Calculated properties

r2SCAN+rVV10 run on trigonal Ta2C (0001) on an orthorhombic K2PtS2 (011) substrate finished: smallest cross-interface atomic separation = 2.48 Å, interfacial dipole shift = 3.47 eV
r2SCAN+rVV10 run on rhombohedral Sb (01-15) on a rhombohedral ZnPtF6 (12-32) substrate finished: smallest cross-interface atomic separation = 2.68 Å, interfacial dipole shift = -2.43 eV